Computed values

Task: estimate the HSE06 + spin-orbit coupling result for negative charge carriers (e⁻) in Cu2MgSnTe4 in I-42m.
Answer: highest power factor over relaxation time (300 K) 5.4 ×10¹⁰ W/(m K² s), highest power factor over relaxation time (600 K) 15 ×10¹⁰ W/(m K² s) and highest power factor over relaxation time (900 K) 27 ×10¹⁰ W/(m K² s)

Q: What does r2SCAN meta-GGA give for Zr5Ge3 in I4/mcm?
A: The resistivity times mean free path along worst axis is 35.9 ×10⁻¹⁶ Ω m².

Q: What does r2SCAN meta-GGA give for a small electron polaron in Ba3Hf2O7 in I4/mmm (remark: no self-trapped carrier was found)?
A: The trapping energy is 0.00 eV.

Q: What does r2SCAN meta-GGA give for Co5Si in P2/m?
A: The calculated band gap is 0.00 eV.

Task: estimate the PBE0 result for CsGeTaS5 in P-1 (+3.6% biaxial strain parallel to (001)).
Answer: calculated smallest direct gap 2.826 eV

Q: What does r2SCAN with HSE06 band edges give for C substituting for O in Na2Te2O5 in C2/c (at (0.15, 0.5, 0.25), Wyckoff 8f) (remark: further charges may be stable)?
A: The unpaired electrons (charge +4) is 0.00, the unpaired electrons (charge +3) is 1, the unpaired electrons (charge +2) is 0.00, the unpaired electrons (charge 0) is 0.00 and the unpaired electrons (charge -2) is 0.00.

Task: estimate the HSE06 + spin-orbit coupling result for negative charge carriers (e⁻) in hexagonal WO3 in P6/mmm.
Answer: Seebeck coefficient at 600 K (doping 1e+18 per cm³) -599 μV/K, Seebeck coefficient at 600 K (doping 1e+19 per cm³) -402 μV/K, Seebeck coefficient at 600 K (doping 1e+20 per cm³) -214 μV/K and Seebeck coefficient at 600 K (doping 1e+21 per cm³) -51 μV/K

Task: estimate the r2SCAN meta-GGA result for CsAg2Fe3F12 in P1.
Answer: largest atomic moment 3.93 μB, magnetisation 0.00 T and lead of parallel spins over the best other order -80 meV per magnetic atom

Task: estimate the HSE06 hybrid DFT result for Cu2ZnSiS4 in Pmn21.
Answer: electronic permittivity 5.99, refractive index 2.45, birefringence 0.073, reflectance below the gap 0.176 and electronic polarisability 21.4 Å³ per formula unit

Q: What does r2SCAN meta-GGA give for CdThMo3O12 in P63/m (at 300 K)?
A: The cubic forces at classical thermal displacements percent of harmonic is 14.

Q: What does PET-OMat-S (machine-learned potential) give for Ga2Al2NP3 in Cm?
A: The shear modulus (Hill average) is 54.07 GPa, the Young's modulus (Hill average) is 135.4 GPa, the Poisson's ratio (Hill average) is 0.252, the Vickers hardness (empirical estimate) is 8.164 GPa, the longitudinal speed of sound in a polycrystal is 6.840 km/s and the transverse speed of sound in a polycrystal is 3.938 km/s.

Task: estimate the r2SCAN + spin-orbit coupling result for Ba4Bi2O in I4/mmm (remark: The undoped crystal's own electrons and holes change the coefficient by 10 μV/K or more up to 10¹⁸ per cm³ at 600 K and up to 10¹⁹ at 900 K, and the second set's often at heavier doping and lower temperature too. Those values hang on the gap, and on giving electrons and holes the same relaxation time. r2SCAN usually makes a gap too narrow. HSE06 gives these bands a gap of 0.48 eV).
Answer: undoped Seebeck coefficient with scattering by density of states (300 K) -114 μV/K, undoped Seebeck coefficient with scattering by density of states (600 K) -85 μV/K and undoped Seebeck coefficient with scattering by density of states (900 K) -64 μV/K

Task: estimate the r2SCAN meta-GGA result for a self-trapped hole in Zn5SeS4 in I-4m2 (remark: no self-trapped carrier was found).
Answer: trapping energy 0.00 eV

Q: What does r2SCAN meta-GGA give for Y3ScS6 in P21/m?
A: The gap slope with pressure is -33.2 meV/GPa, the calculated gap slope with log volume is 2.66 eV, the calculated least direct gap slope with log volume is 2.66 eV and the hydrostatic bulk modulus is 80.1 GPa.

Task: estimate the r2SCAN meta-GGA result for Pt substituting for Co in Heusler FeCo2Ge in Fm-3m (1 in 16) (remark: doubtful: the average over energy may be far from the value at the Fermi level itself, and can even change the other way).
Answer: density of states within about 0.4 eV of the Fermi level 0.392 states/eV per atom and spin polarisation near the Fermi level -25.43 %

Task: estimate the r2SCAN+rVV10 result for K2Zn3SnP4 in C222.
Answer: calculated band gap 0.62 eV

Task: estimate the r2SCAN meta-GGA result for K2Sr(SeO4)2 in R-3m.
Answer: distance to the next valence band 0.01 eV

Task: estimate the r2SCAN+rVV10 result for P42/mnm TiO2(110) on P42/nmc ZrO2(100).
Answer: work of separation 1.29 J/m², shortest distance across 1.74 Å and interface dipole 1.62 eV

Task: estimate the r2SCAN+rVV10 result for rhombohedral GeTe(11-20) grown on AgInSe2(110).
Answer: work of separation 0.69 J/m², shortest distance across 2.63 Å and interface dipole -0.11 eV

Task: estimate the r2SCAN+U result for CaMn(CO3)2 in R-3.
Answer: shear modulus 38.7 GPa, Young's modulus 102 GPa, Poisson ratio 0.32, density 3.18 g/cm³, hydrostatic bulk modulus 91.4 GPa and universal anisotropy index 1.5
Experimentally, it has a density of 3.12 g/cm³ (kutnahorite, dolomite type, specific gravity).

Task: estimate the r2SCAN+rVV10 result for Cs2HgSiCl6 in Fm-3m.
Answer: calculated band gap 2.33 eV

Task: estimate the r2SCAN+U+rVV10 result for LiFeBr3 in Ama2.
Answer: hole density of states mass 8.6 m_e, effective density of valence states at 300 K 6.4e+20 per cm³ and distance to the next valence band of its spin 0.04 eV

Task: estimate the r2SCAN+rVV10 and r2SCAN result for Sn(SO4)2·2H2O in P21/c.
Answer: strongest infrared line 2979 cm-1, strongest infrared line's intensity 5791 km/mol, total infrared intensity 21929 km/mol and highest polar longitudinal frequency 3105 cm-1

Task: estimate the r2SCAN+rVV10 result for AgP10 in P-1.
Answer: elastic constant (C44) 34.4 GPa, elastic constant (C55) 7.2 GPa, elastic constant (C66) 10.2 GPa, elastic constant (C14) 0.9 GPa, elastic constant (C15) -0.8 GPa and elastic constant (C16) -2.7 GPa

Task: estimate the r2SCAN meta-GGA result for Hf3AgC in Cmcm.
Answer: electrons per atom (filled shells, Hf 5d) 3.0, band centre from the Fermi level (filled shells, Hf 5d) -2.26 eV, electrons per atom (filled shells, Ag 4d) 9.6, band centre from the Fermi level (filled shells, Ag 4d) -5.62 eV, electrons per atom (filled shells, C 2p) 3.4 and band centre from the Fermi level (filled shells, C 2p) -3.48 eV

Q: What does r2SCAN+rVV10 with HSE06 band edges give for NiSb(0001) on top of CaIr2P2(0001) (remark: this method failed a lab check: a barrier's change between two metals on one substrate)?
A: The hole barrier is 0.22 eV.

Task: estimate the r2SCAN+rVV10 result for Ca2AsBr in C2/c.
Answer: electron effective mass 0.45 electron masses

Q: What does r2SCAN meta-GGA give for K2PdAs2 in Cmcm?
A: The bulk modulus is 23 GPa.

Q: What does r2SCAN+rVV10 give for Zr2Te3 in R-3?
A: The bulk modulus is 58 GPa.

Task: estimate the r2SCAN+rVV10 result for K2ZrBr2Cl4 in C2/m.
Answer: band centre from the valence band top (filled shells, Cl 3p) -1.58 eV

Q: What does r2SCAN meta-GGA give for Th3B2C3 in P2/m?
A: The states at the Fermi level is 0.30 per eV per atom.

Q: What does r2SCAN meta-GGA give for La2NiN in Cmcm?
A: The mean Bader charge (La) is 1.42 e, the mean Bader charge (Ni) is -1.02 e and the mean Bader charge (N) is -1.82 e.